Simulation summary

| formula | symmetry | case | functional | remark | result | lab value |
|---|---|---|---|---|---|---|
| bct Sn(1 0 1) surface | #139 | 7.7 Å thick | PBEsol | doubtful | density of states within about 0.2 eV of the Fermi energy 0.582 states/eV per atom | - |
| Nb<sub>5</sub>In<sub>2</sub> | #12 | - | r2SCAN | - | Fermi-level DOS projected onto Nb 4d orbitals (per eV per Nb atom) 1.00; Fermi-level DOS projected onto In 5s orbitals (per eV per In atom) 0.036; Fermi-level DOS projected onto In 5p orbitals (per eV per In atom) 0.27 | - |
| a-O<sub>60</sub>Al<sub>40</sub> | - | Zn<sub>i</sub> | HSE06 | this method failed its lab check; a learned potential made the glass | standard deviation of the (+2/+1) charge transition level above the VBM across sites 0.58 eV; standard deviation of the (+1/0) charge transition level above the VBM across sites 0.26 eV; standard deviation of the (+2/0) charge transition level above the VBM across sites 0.36 eV | - |
| HgCd<sub>2</sub>S<sub>3</sub> | #9 | Li<sub>Cd</sub>, 4a site at x = 0.5, y = 0.08, z = 0.5, growth conditions giving the lowest defect formation energy | r2SCAN+rVV10 with HSE06 band edges | further charges may be stable | E<sub>form</sub> (E<sub>F</sub> at midgap) 0.45 eV | - |
| MnScInTe3 | Cmcm | - | HSE06 | - | calculated minimum direct band gap 1.35 eV; calculated band gap with SOC 1.17 eV | - |
| Sr<sub>6</sub>Te<sub>3</sub>SeS<sub>2</sub> | #12 | holes | r2SCAN+SOC | - | thermoelectric power (TEP) at 600 K with doping of 1e+18 per cubic centimetre 520 uV/K; thermoelectric power (TEP) at 600 K with doping of 1e+19 per cubic centimetre 325 uV/K; thermoelectric power (TEP) at 600 K with doping of 1e+20 per cubic centimetre 157 uV/K; thermoelectric power (TEP) at 600 K with doping of 1e+21 per cubic centimetre 68 uV/K | - |
| Cs<sub>4</sub>AuSF | #107 | - | r2SCAN+rVV10 | - | energy above the convex hull 50 meV atom⁻¹; cohesive energy E<sub>c</sub> 2.98 eV/atom; crystal density 4.84 g cm⁻³; heat of formation with spin-orbit effects included -1.405 eV/atom | - |
| diamond cubic Si | #227 | S<sub>Si</sub>-As<sub>Si</sub> associate | r2SCAN | - | (+/0) level relative to the valence band maximum 0.71 eV | - |
| B1 SrO | - | (110) in-plane biaxial strain of -1.2% | PBEsol | - | lowest Γ-point phonon frequency excluding acoustic modes (imaginary reported as negative) 205.4 cm⁻¹; mean electronic dielectric constant ε<sub>∞</sub> 3.895; long-wavelength index of refraction (isotropic average) 1.974 | unstrained SrO (rock-salt, Fm-3m): electronic permittivity = 3.45, refractive index = 1.87 (at 589 nm) |
| Cu<sub>3</sub>SeAt | #8 | - | r2SCAN+rVV10 | - | occupation n_3d per Cu atom 9.8; Cu 3d-band center vs. VBM (occupied states) -2.89 eV; occupation n_4p per Se atom 4.8; Se 4p-band center vs. VBM (occupied states) -4.51 eV; occupation n_6p per At atom 5.3; At 6p-band center vs. VBM (occupied states) -3.41 eV | - |
| In(OH)<sub>3</sub> | #148 | - | PBE0 | - | calculated energy band gap 5.38 eV | In(OH)3 (Im-3): band gap = 5.15 eV |
| K<sub>2</sub>TeF<sub>6</sub> | #159 | - | r2SCAN | - | zz component of the Te electric-field-gradient tensor in its principal axis system -26.9 ×10²¹ V/m²; η of the EFG at Te 0.00 | - |
| a-O<sub>60</sub>Ga<sub>40</sub> | - | N<sub>i</sub> | HSE06 | this method missed its lab check; a learned potential made the glass; only 3 of 6 sites gave a value | σ of the vertical level E − E<sub>V</sub> over sites, q = -2 → -1 0.30 eV | - |
| Zr2Ge | I4/mcm | - | PBEsol | - | bulk modulus 130 GPa | - |
| Ag3TaSSe3 | R3m | -2.25% biaxial strain in the (0001) plane | rev-vdW-DF2 | - | average volume per atom 28.9 Å³ per atom | - |
| Y2V2O7 | P-1 | - | r2SCAN+U | - | hole effective mass along [10−1] 3.1 m0; hole effective mass at 4° from the b axis 8.0 m0; m<sub>h</sub>* at 25° from [101] 42 m0 | - |
| MnAlCl6 | C2 | - | r2SCAN+U+rVV10 shifted to the HSE06 gap | - | zero-frequency electronic refractive index 2.01; optical permittivity ε<sub>opt</sub> 4.05; refractive index n (λ = 589 nm) 2.14; long-wavelength refractive-index anisotropy 0.229; refractive-index anisotropy at 589 nm 0.392; direct absorption edge (α = 1 μm⁻¹) 1.56 eV | - |
| Au2SbSe | Cm | - | r2SCAN | - | formation energy from the elements -0.04 eV/atom | - |
| Zr<sub>2</sub>NiAl<sub>2</sub> | #15 | - | r2SCAN | - | real permittivity ε′ at 633 nm 0.64; Im(ε) at 633 nm 15 | - |
| bromellite (BeO) | - | Li<sub>Be</sub>-Li<sub>Be</sub> associate | HSE06 | - | (−/2−) level relative to the valence band maximum 2.14 eV; (−/2−) level's depth below the conduction band minimum 7.44 eV | - |
| α-quartz SiO2 | P3221 | As on Si's site next to Mg on Si's site | HSE06 | - | net spin magnetic moment m<sub>s</sub> at defect charge 0 1 μB; net spin magnetic moment m<sub>s</sub> at defect charge -1 0 μB | - |
| RbB5O6(OH)4·2H2O | Aea2 | (010) surface, ending in H over H | r2SCAN+rVV10 | - | outward shift δz of outer H atoms with respect to mid-slab 0.07 Å | - |
| NiPdAuSn | #216 | - | r2SCAN | - | bare conduction-electron plasma energy E<sub>p</sub> 7.19 eV; lowest plasmon energy ħω_pl 12.35 eV; −ε′/ε″ (633 nm) 0.08; absorptance averaged over the solar spectrum in the opaque limit 36 %; visible light transmittance of a 10 nm film 33 %; average imaginary part of the interband relative permittivity (800–2500 nm) 6.9 | - |
| HfNb<sub>2</sub>Cu | #12 | - | r2SCAN | - | crystal density 10.23 g cm⁻³; formation energy ΔE<sub>cp</sub> relative to the most competing phases 31 meV atom⁻¹; cohesive energy E<sub>c</sub> 5.84 eV/atom; total DOS at the Fermi energy 1.01 per eV per atom | - |
| NpPuS<sub>3</sub> | #62 | - | r2SCAN | - | total DOS at the Fermi energy calculated with SOC 0.09 per eV per atom | - |
| Zr<sub>3</sub>Ge(1 0 0) surface | #86 | Zr-terminated, with Ge and Zr beneath | r2SCAN | - | WF 3.64 eV | - |
| LiMoBr<sub>6</sub> | #12 | - | r2SCAN+U+rVV10 shifted to the HSE06 gap | - | calculated onset energy in excess of the band gap E<sub>g</sub> 0.13 eV; direct absorption edge (α = 10 μm⁻¹) 1.26 eV; α at 589 nm (direct transitions only) 33 per μm; ideal PCE at 0.5 μm absorber thickness (direct transitions only) 28.6 % | - |
| C<sub>12</sub>H<sub>10</sub>N<sub>2</sub>O<sub>4</sub>S | #2 | - | r2SCAN+rVV10 | - | energy separation between the two highest valence bands 0.40 eV | - |
| C<sub>10</sub>H<sub>20</sub>I<sub>8</sub>S<sub>4</sub> | #2 | - | r2SCAN+rVV10 | - | distance between the nearest carbon and hydrogen atoms 1.09 Å; distance between the nearest carbon and sulfur atoms 1.81 Å; distance between the nearest sulfur and iodine atoms 2.74 Å; minimum I–I interatomic distance 2.83 Å | - |
| Sr<sub>2</sub>Rh<sub>5</sub>Zn<sub>12</sub> | #166 | - | r2SCAN | - | occupation n_4d per Rh atom 8.7; occupied Rh 4d band center relative to the Fermi level -2.46 eV; occupation n_3d per Zn atom 10; occupied Zn 3d band center relative to the Fermi level -7.46 eV | - |
| Sc<sub>4</sub>Ni<sub>2</sub>CuGa | #166 | - | r2SCAN | - | product of resistivity and electron mean free path along the least favourable axis 13.2 ×10⁻¹⁶ Ω m² | - |
| Ce<sub>3</sub>PtIn<sub>11</sub> | #123 | - | r2SCAN | - | net magnetic moment μ 0.00 Bohr magnetons per atom | - |